Calculated properties

Calculations on Rb2PuAs2O6 in P-3m1 with r2SCAN+U yield a convex hull distance ΔE_hull of 54 meV atom⁻¹ and a density of 4.82 g cm⁻³.

With r2SCAN, we obtain for ClDyMoO4 in C2/m (remark: 4f levels left out) a convex hull distance ΔE_hull of 0.0 meV atom⁻¹ and a density of 4.94 g cm⁻³.

With r2SCAN, we obtain for Rb3PO4·7H2O in P21 a convex hull distance ΔE_hull of 0.0 meV atom⁻¹, an E_coh of 3.83 eV per atom and a density of 2.55 g cm⁻³.

With r2SCAN+rVV10, we obtain for Pb3Se6Sn2Sr in C2/m a convex hull distance ΔE_hull of 28 meV atom⁻¹, an E_coh of 3.73 eV per atom, a density of 6.88 g cm⁻³ and a formation enthalpy with spin-orbit coupling of -0.809 eV per atom.

With r2SCAN, we obtain for F6KNaPa in P-3 a convex hull distance ΔE_hull of 0.0 meV atom⁻¹, an E_coh of 5.22 eV per atom, a density of 5.12 g cm⁻³ and a formation enthalpy with spin-orbit coupling of -3.714 eV per atom.

Calculations on Ca5Bi3H in P63/mcm with r2SCAN+rVV10 yield a convex hull distance ΔE_hull of 0.0 meV atom⁻¹, an E_coh of 3.36 eV per atom, a density of 5.54 g cm⁻³ and a formation enthalpy with spin-orbit coupling of -1.001 eV per atom.

With r2SCAN+rVV10, we obtain for AgAsFr2 in Cmcm a convex hull distance ΔE_hull of 0.0 meV atom⁻¹, a density of 6.96 g cm⁻³ and a formation enthalpy with spin-orbit coupling of -0.438 eV per atom.

Calculations on Na3O8TcY3 in R-3m with r2SCAN yield a convex hull distance ΔE_hull of 59 meV atom⁻¹, an E_coh of 5.74 eV per atom and a density of 4.44 g cm⁻³.

Calculations on AcO4RbTi in P21/m with r2SCAN yield a convex hull distance ΔE_hull of 96 meV atom⁻¹, an E_coh of 6.02 eV per atom, a density of 4.49 g cm⁻³ and a formation enthalpy with spin-orbit coupling of -3.117 eV per atom.

Measurements on CsSnS3 (P-1) find a density of 3.78 g/cm³ (triclinic, single crystal, calculated from X-ray cell). Calculations on CsSnS3 in P-1 with r2SCAN+rVV10 yield a convex hull distance ΔE_hull of 0.0 meV atom⁻¹, an E_coh of 3.57 eV per atom, a density of 3.83 g cm⁻³ and a formation enthalpy with spin-orbit coupling of -0.873 eV per atom.

Calculations on YPdF7 in P21/c with r2SCAN yield a convex hull distance ΔE_hull of 0.0 meV atom⁻¹, an E_coh of 4.39 eV per atom and a density of 4.42 g cm⁻³.

With r2SCAN+rVV10, we obtain for GaK6P5 in Pmmn a convex hull distance ΔE_hull of 11 meV atom⁻¹, an E_coh of 2.74 eV per atom and a density of 2.22 g cm⁻³.

Calculations on Ba2GeP2 in P21/c with r2SCAN+rVV10 yield a convex hull distance ΔE_hull of 0.0 meV atom⁻¹, an E_coh of 4.19 eV per atom and a density of 4.62 g cm⁻³.

With r2SCAN+rVV10, we obtain for C12H12GdNaO12 in C2221 a convex hull distance ΔE_hull of 136 meV atom⁻¹, an E_coh of 5.19 eV per atom and a density of 2.28 g cm⁻³.

Calculations on Cl8MgRb6 in Fm-3m with r2SCAN+rVV10 yield a convex hull distance ΔE_hull of 39 meV atom⁻¹, an E_coh of 3.41 eV per atom and a density of 2.58 g cm⁻³.

Calculations on C12H8N2O6U in Cc with r2SCAN+rVV10 yield a convex hull distance ΔE_hull of 213 meV atom⁻¹, an E_coh of 5.60 eV per atom, a density of 2.80 g cm⁻³ and a formation enthalpy with spin-orbit coupling of -0.646 eV per atom.